First-principles data

body-centered tetragonal In(101) deposited on cubic FeCo(110), fit 2; r2SCAN+rVV10; ideal work of separation: 2.50 J/m2; shortest interatomic distance across the interface: 2.52 Å; work function of In minus that of FeCo: -0.980 eV
MnIr2 (space group Cmmm), uniaxial strain ∥ [010]: +3.6%; r2SCAN; lowest zone-centre optic mode frequency (negative when imaginary): 97.22 cm⁻¹
B4N2PAs (space group R3m); PET-MAD-S 1.6 (machine-learned potential); formation energy per atom: -0.20 eV per atom
Sr2As6O11 (space group P1); r2SCAN; 24 component of the elastic stiffness tensor in Voigt notation: -5.1 GPa; 25 component of the elastic stiffness tensor in Voigt notation: -9.3 GPa; 26 component of the elastic stiffness tensor in Voigt notation: 11.1 GPa; 34 component of the elastic stiffness tensor in Voigt notation: -1.0 GPa; 35 component of the elastic stiffness tensor in Voigt notation: -4.4 GPa; 36 component of the elastic stiffness tensor in Voigt notation: 2.3 GPa